- Sc₅GaSb₃ (Pnma): DFT (r2SCAN) states at the Fermi level per eV per atom of its element (Sc 3d) 1.17, states at the Fermi level per eV per atom of its element (Ga 4s) 0.006, states at the Fermi level per eV per atom of its element (Ga 4p) 0.11, states at the Fermi level per eV per atom of its element (Sb 5s) 0.006, states at the Fermi level per eV per atom of its element (Sb 5p) 0.059